First-principles data

Li4SnOsO6 in C2 was studied in r2SCAN, where its distance to the convex hull equals 67 meV atom⁻¹, its cohesive energy equals 4.71 eV/atom and its mass density equals 6.19 g/cm^3.
Ba$_{3}$CeTh$_{2}$As$_{6}$ in C2/m, no. 12 was studied in r²SCAN+rVV10, where its distance to the convex hull equals 10 meV atom⁻¹, its cohesive energy equals 5.06 eV/atom, its mass density equals 6.47 g/cm^3 and its formation energy per atom including spin-orbit coupling equals -1.557 eV/atom.
Within r2SCAN, Ba3Sr(C2O4)4 in P1 is found to have a distance to the convex hull of 85 meV atom⁻¹, a cohesive energy of 6.04 eV/atom and a mass density of 3.44 g/cm^3.
Within r2SCAN, full-Heusler Fe$_{2}$ZrSi is found to have a distance to the convex hull of 257 meV atom⁻¹, a cohesive energy of 5.19 eV/atom and a mass density of 7.51 g/cm^3.
Cs$_{2}$UO$_{2}$Br$_{4}$ in P2$_{1}$/c, no. 14 was studied in r²SCAN+rVV10, where its distance to the convex hull equals 0.0 meV atom⁻¹, its cohesive energy equals 4.43 eV/atom, its mass density equals 4.82 g/cm^3 and its formation energy per atom including spin-orbit coupling equals -2.303 eV/atom.
Within r²SCAN+U+rVV10, KMgMnCl$_{6}$ in C2/c, no. 15 is found to have a distance to the convex hull of 35 meV atom⁻¹ and a mass density of 2.33 g/cm^3.
Sc2NpO6 in P42/mnm was studied in r²SCAN+U, where its distance to the convex hull equals 0.0 meV atom⁻¹ and its mass density equals 6.11 g/cm^3.
Within r2SCAN, Rb$_{2}$NaYbF$_{6}$ in R$\bar{3}$, no. 148 is found to have a distance to the convex hull of 0.0 meV atom⁻¹, a cohesive energy of 4.46 eV/atom, a mass density of 4.73 g/cm^3 and a formation energy per atom including spin-orbit coupling of -3.480 eV/atom.
In experiments on K3Fe(CN)6 (P21/c), the density is 1.85 g/cm³ (monoclinic). Within r2SCAN, monoclinic K3Fe(CN)6 in P21/c is found to have a distance to the convex hull of 118 meV atom⁻¹, a cohesive energy of 5.29 eV/atom and a mass density of 1.88 g/cm^3.
CsRb$_{2}$U$_{2}$O$_{7}$ in Cmcm, no. 63 was studied in r²SCAN+U, where its distance to the convex hull equals 56 meV atom⁻¹ and its mass density equals 6.76 g/cm^3.
Within r²SCAN+rVV10, Fr$_{5}$HI$_{4}$ in I4, no. 79 is found to have a distance to the convex hull of 72 meV atom⁻¹, a mass density of 4.93 g/cm^3 and a formation energy per atom including spin-orbit coupling of -1.361 eV/atom.
Within r2SCAN, SrGa12O19 in P63/mmc is found to have a distance to the convex hull of 0.0 meV atom⁻¹, a cohesive energy of 4.98 eV/atom and a mass density of 6.15 g/cm^3.
Ba$_{2}$CaCu$_{2}$CdO$_{6}$ in P4/mmm, no. 123 was studied in r2SCAN, where its distance to the convex hull equals 80 meV atom⁻¹, its cohesive energy equals 4.59 eV/atom and its mass density equals 5.63 g/cm^3.
Within r2SCAN, NaLi$_{2}$TcO$_{4}$ in I$\bar{4}$2m, no. 121 is found to have a distance to the convex hull of 69 meV atom⁻¹, a cohesive energy of 4.60 eV/atom and a mass density of 3.54 g/cm^3.
CaMgNiH$_{4}$ in P2$_{1}$3, no. 198 was studied in r2SCAN, where its distance to the convex hull equals 0.0 meV atom⁻¹, its cohesive energy equals 3.02 eV/atom and its mass density equals 2.81 g/cm^3.
Within r²SCAN+U+rVV10, UVCl$_{6}$ in C2/m, no. 12 is found to have a distance to the convex hull of 49 meV atom⁻¹, a mass density of 4.01 g/cm^3 and a formation energy per atom including spin-orbit coupling of -1.884 eV/atom.
SrBiO(BO3) in C2/m was studied in r2SCAN, where its distance to the convex hull equals 51 meV atom⁻¹, its cohesive energy equals 5.45 eV/atom, its mass density equals 6.27 g/cm^3 and its formation energy per atom including spin-orbit coupling equals -2.306 eV/atom.
Within r²SCAN+U+rVV10, VNCl$_{4}$ in P$\bar{1}$, no. 2 is found to have a distance to the convex hull of 329 meV atom⁻¹ and a mass density of 2.56 g/cm^3.
Cm$_{2}$PoO$_{2}$ in I4/mmm, no. 139 was studied in r2SCAN, where its distance to the convex hull equals 0.0 meV atom⁻¹, its cohesive energy equals 6.03 eV/atom, its mass density equals 11.53 g/cm^3, its total magnetic moment equals 0.00 μB per formula unit and its formation energy per atom including spin-orbit coupling equals -2.882 eV/atom.
Within r²SCAN+rVV10, K$_{3}$ClF$_{2}$ in Immm, no. 71 is found to have a distance to the convex hull of 38 meV atom⁻¹, a cohesive energy of 3.68 eV/atom and a mass density of 2.28 g/cm^3.
Li$_{2}$PbBeO$_{4}$ in I$\bar{4}$, no. 82 was studied in r2SCAN, where its distance to the convex hull equals 58 meV atom⁻¹, its cohesive energy equals 4.52 eV/atom, its mass density equals 5.71 g/cm^3 and its formation energy per atom including spin-orbit coupling equals -1.851 eV/atom.
Within r²SCAN+rVV10, ordered Ba$_{0.5}$Sr$_{0.5}$AgSb in P$\bar{3}$m1, no. 164 is found to have a distance to the convex hull of 0.0 meV atom⁻¹, a cohesive energy of 3.58 eV/atom, a mass density of 6.42 g/cm^3 and a formation energy per atom including spin-orbit coupling of -0.900 eV/atom.
Within r²SCAN+rVV10, C16H18N2O in P-1 is found to have a distance to the convex hull of 158 meV atom⁻¹, a cohesive energy of 4.90 eV/atom and a mass density of 1.28 g/cm^3.
NiAl2S4 in R-3m was studied in r²SCAN+rVV10, where its distance to the convex hull equals 14 meV atom⁻¹, its cohesive energy equals 4.56 eV/atom and its mass density equals 2.96 g/cm^3.